Simulation summary

Q: What does r2SCAN+rVV10 give for K6GaAs3 (P21/m)?
A: The cell volume is 608.0 Å³ and the number of formula units Z is 2.